Calculated properties

Formula	Symmetry	Method	Result
MnPaNpO6	P21/c	r²SCAN+U	unit cell volume (36 atoms) 506.5 Å³
HoWSiB₂	P2₁/m, No. 11	r2SCAN	volume of the conventional unit cell (10 atoms) 129.4 Å³; volume per atom 12.94 Å³
SrCu₂ThS₄	C2/m, No. 12	r2SCAN	unit cell volume (Z = 2) 384.0 Å³
PrSiC₆	P6/mmm, No. 191	r²SCAN+D4	unit-cell volume (16 atoms) 191.8 Å³